First-principles data

Within r²SCAN+U, ZnCoF₆ (P3̄1c) is found to have a total magnetic moment per atom of 0.00 μB per atom.
CoIrGa2 (P4/mmm) was studied in DFT (r2SCAN), where its total magnetic moment per atom equals 0.16 μB per atom.